{"compound": "GaAuBa", "space_group": "Pnma, No. 62", "method": "r2SCAN", "volume of the conventional unit cell [Å³]": 311.3, "number of formula units Z": 4, "volume per atom [Å³]": 25.95}
{"compound": "ScNbSi4", "space_group": "I4/mmm", "method": "PET-OMat-S (machine-learned potential)", "unit-cell volume [Å³]": 212.1, "number of atoms in the cell": 12}
{"compound": "Zn4Cd2S5Se", "space_group": "R3m, No. 160", "method": "r2SCAN", "cell volume (hexagonal axes, Z = 3) [Å³]": 790.0}
{"compound": "α-PbO2-type GeO2", "space_group": "Pbcn", "method": "r2SCAN", "cell volume V [Å³]": 109.6, "number of atoms in the cell": 12, "volume per atom [Å³]": 9.130}
{"compound": "CuCoTi2", "space_group": "P4/mmm, No. 123", "method": "PET-OMat-S (machine-learned potential)", "conventional cell volume [Å³]": 55.27, "number of formula units Z": 1}
{"compound": "Mn3CrS4", "space_group": "Pmn21", "method": "r2SCAN", "cell volume [Å³]": 338.2, "number of atoms in the cell": 16}
{"compound": "Ag8Eu2As", "space_group": "Amm2, No. 38", "method": "PBE+U", "unit cell volume [Å³]": 495.2, "number of formula units Z": 2}
{"compound": "Sr4RbCs3Sb4", "space_group": "I4mm, No. 107", "method": "PET-OMAD-S (machine-learned potential)", "volume of the unit cell [Å³]": 1096, "number of atoms in the cell": 24}
{"compound": "MgY2Zn4", "space_group": "C2/m", "method": "PET-MAD-S 1.6 (machine-learned potential)", "unit cell volume (Z = 2) [Å³]": 279.0, "volume per atom [Å³]": 19.93}
{"compound": "GaInZrTi", "space_group": "P4mm, No. 99", "method": "r2SCAN", "cell volume V [Å³]": 74.92, "number of formula units Z": 1}
{"compound": "BeRb4P2", "space_group": "R-3m, No. 166", "method": "r2SCAN+rVV10", "unit cell volume (hexagonal axes, Z = 3) [Å³]": 744.9}
{"compound": "Zr2KF9", "space_group": "P-3m1, No. 164", "method": "PBE", "conventional cell volume (12 atoms) [Å³]": 264.7}
{"compound": "Al2Ga2TeSeS2", "space_group": "Pm, No. 6", "method": "rev-vdW-DF2", "unit cell volume (8 atoms) [Å³]": 199.0}
{"compound": "AlBNP", "space_group": "P-6m2, No. 187", "method": "PET-OMAD-S+D3(BJ) (machine-learned potential)", "volume of the conventional unit cell (4 atoms) [Å³]": 55.00}
{"compound": "wurtzite cadmium(II) sulfide", "space_group": "P63mc, No. 186", "method": "mBEEF", "unit cell volume (4 atoms) [Å³]": 103.3, "volume per atom [Å³]": 25.83}
{"compound": "Mo2S3Te", "space_group": "P3m1, No. 156", "method": "PBE+D3(BJ)", "volume of the unit cell [Å³]": 112.4, "number of formula units Z": 1}
{"compound": "NbTi2HfN4", "space_group": "Pmm2, No. 25", "method": "PET-OMat-S (machine-learned potential)", "unit cell volume (8 atoms) [Å³]": 83.99}
{"compound": "ordered Sn0.6Ge0.4", "space_group": "Imma, No. 74", "method": "r2SCAN", "volume of the unit cell (20 atoms) [Å³]": 603.1}
{"compound": "CdKSb", "space_group": "P4/nmm, No. 129", "method": "PET-OMAD-S (machine-learned potential)", "unit cell volume (Z = 2) [Å³]": 185.9}
{"compound": "BiRb2SbO4", "space_group": "C2, No. 5", "method": "r2SCAN+D3(BJ)", "unit-cell volume [Å³]": 326.6, "number of atoms in the cell": 16}
{"compound": "Pt4Si", "space_group": "P4/nmm, No. 129", "method": "r2SCAN", "unit-cell volume (10 atoms) [Å³]": 153.8, "volume per atom [Å³]": 15.38}
{"compound": "Zn5MgO6", "space_group": "P3m1, No. 156", "method": "PBEsol", "volume of the conventional unit cell [Å³]": 141.6, "number of atoms in the cell": 12, "volume per atom [Å³]": 11.80}
{"compound": "Ni2Mo", "space_group": "Fd-3m, No. 227", "method": "LDA", "cell volume V [Å³]": 276.6, "number of atoms in the cell": 24}
{"compound": "tantalum disulphide", "space_group": "R-3m, No. 166", "method": "rev-vdW-DF2", "unit cell volume (hexagonal axes, Z = 3) [Å³]": 174.8}